r2SCAN+U+rVV10 predicts that orthorhombic MnCs₂Br₄ (space group Pnma) has a bulk modulus K of 13 GPa.
r2SCAN+rVV10 gives non-crystalline Si₂₄.₆Al₁₀.₅O₆₄.₉ (remark: a learned potential made the glass) a high-frequency dielectric constant of 2.29 and a static dielectric constant of 4.71.